DFT results

- AuCsI2Cl (I4/mmm): GGA-PBE D_calc 5.00 g/cc, formation energy with respect to competing phases -2 meV/atom, atomization energy per atom 2.42 eV/atom